- YMg3Rh4 (space group P4/mmm): DFT (r2SCAN) unscreened free-carrier plasma energy ħω_p 5.66 eV, lowest plasmon energy 13.11 eV, plasmonic FOM (−Re ε/Im ε) at 633 nm 0.22, solar absorptance αs (opaque) 37 %, T_vis of a 10 nm film 29 %, width of the energy range where the principal components of Re ε differ in sign 0.00 eV
- TiCrPd14 (space group P4/mmm): DFT (r2SCAN) EFG tensor eigenvalue Vzz for Ti -1.17 ×10²¹ V/m², quadrupole asymmetry parameter for titanium 0.00, magnitude of the Ti quadrupole coupling constant 7.00 MHz, highest nuclear quadrupole resonance frequency of titanium 1.50 MHz, EFG tensor eigenvalue Vzz for Cr 1.40 ×10²¹ V/m², quadrupole asymmetry parameter for chromium 0.00
- RbIn2UBr6 (space group R3): r2SCAN+U fully spin-polarised energy range at the top of the valence band 1.17 eV, opposite-spin conduction band edge above the CBM 0.09 eV
- B44C3 (space group P1): DFT (r2SCAN) K0 223 GPa
- Cs2GeCl6 (space group Fm-3m): r2SCAN+rVV10 EFG tensor eigenvalue Vzz for Cs 0.00 ×10²¹ V/m², EFG tensor eigenvalue Vzz for Ge 0.00 ×10²¹ V/m², EFG tensor eigenvalue Vzz for Cl 19.9 ×10²¹ V/m², quadrupole asymmetry parameter for chlorine 0.00, magnitude of the Cl quadrupole coupling constant 39.4 MHz, highest nuclear quadrupole resonance frequency of chlorine 19.7 MHz
- CsRbCoCl4 (space group P2_1/m): r2SCAN+U+rVV10 DOS effective mass md* of the conduction band 16 m_e, effective density of states in the conduction band at 300 K 1.7e+21 per cm³, energy difference from the first conduction band to the next with the same spin 0.02 eV, mh* 13 m_e, DOS effective mass m*_DOS (holes) 10 m_e, valence band effective density of states Nv at 300 K 8.4e+20 per cm³
- film of Mo(110) on ZrO2(−111) (baddeleyite structure): r2SCAN+rVV10 with HSE06 band edges φBn 1.35 eV
- ThGeO4 (space group I4_1/a), (101) face, outermost layer O, subsurface Ge: DFT (r2SCAN) surface energy γ 1.30 J m⁻²
- BaMg2(PO4)2 (space group P-3): r2SCAN shifted to the HSE06 gap static index of refraction (electronic only) 1.54, optical dielectric constant 2.36, refractive index n (λ = 589 nm) 1.55, optical anisotropy Δn in the long-wavelength limit 0.006, optical anisotropy Δn (589 nm) 0.006, Abbe's number 75
- Fe5Si (space group P4/mmm): r2SCAN+SOC calculated band gap 0.00 eV
- DyBi2O4Br (space group P4/mmm), T = 300 K: DFT (r2SCAN) phonon frequency below which 50% of the heat is carried for a grain size of 100 nm 70 cm⁻¹, phonon frequency below which 90% of the heat is carried for a grain size of 100 nm 317 cm⁻¹
- Pt(NO3)2 (space group P21/c), at 300 K: r2SCAN+rVV10 phonon frequency below which 50% of the heat is carried for a grain size of 100 nm 48 cm⁻¹
- Sr3GeO5 (space group P4/ncc), Al incorporated on the Ge sublattice (AlGe): r2SCAN with HSE06 band edges (remark: further charges may be stable) ZPL energy for electron capture by the 0 charge state 3.54 eV, Franck-Condon shift dFC for capture of an electron by a center of charge 0 1.09 eV, average vibrational quantum for electron capture by a centre of charge 0 38 meV, lower bound on the Huang–Rhys factor S for electron capture in charge state 0 29.0, classical energy barrier to non-radiative electron capture by the defect in charge state 0 1.38 eV, vertical emission energy for radiative electron capture by the 0 state 2.45 eV
- MgO(100) [Fm-3m] contacted by Ni3Si(110) [Pm-3m]: r2SCAN+rVV10 with HSE06 band edges (remark: this method failed a lab check: a barrier's change between two metals on one substrate) φBn 3.20 eV, φBp 3.50 eV
- thortveitite-type In2Si2O7, N incorporated on the O sublattice (NO), on the 8j site with fractional coordinates 0.23, 0.16, 0.22: hybrid DFT (HSE06) (3+/2+) defect level above the top of the valence band 1.11 eV, (3+/2+) defect level below the bottom of the conduction band 3.61 eV, (0/-) defect level above the top of the valence band 2.86 eV, (0/-) defect level below the bottom of the conduction band 1.85 eV
- VCdI4 (space group C2/m): MACE-MPA-0+D3(BJ) (machine-learned potential) formation energy -0.81 eV per atom
- SrCaSn(PO4)2 (space group P2_1/m), (001) face, outermost layer Sn, subsurface O: DFT (r2SCAN) shift of the outer Sn atoms toward the vacuum, relative to the slab midplane 0.04 Å
- CsCaTiCl6 (space group C2): r2SCAN+U+rVV10 Ti local moment 0.84 Bohr magnetons
- TaNbCN (space group R-3m): PET-OMat-S (machine-learned potential) softest optical mode frequency at q = 0 (negative if unstable) 71.37 cm⁻¹
- Cu6Zn6Sn (space group Immm): DFT (r2SCAN) ε2 at 3 eV excluding the intraband (Drude) term 10, ε2 at 5 eV excluding the intraband (Drude) term 4.9
- NbRh4Pt2 (space group P1): DFT (r2SCAN) Fermi-level density of states g(EF) in the presence of SOC 1.13 per eV per atom, SOC-corrected cohesive energy 5.71 eV per atom
- Rb3TbY2S6 (space group C2/m): r2SCAN+rVV10 DOS effective mass md* of the conduction band 1.4 m_e, effective density of states in the conduction band at 300 K 4e+19 per cm³, energy difference between the first and second conduction bands 0.47 eV, mh* 0.94 m_e, DOS effective mass m*_DOS (holes) 1.8 m_e, valence band effective density of states Nv at 300 K 6e+19 per cm³
- MoNi2P2 (space group P-3m1): MACE-MPA-0 (machine-learned potential) softest optical mode frequency at q = 0 (negative if unstable) 118.5 cm⁻¹
- AgAlSe2 (space group P4_2/m): r2SCAN and r2SCAN+rVV10 static εr 6.5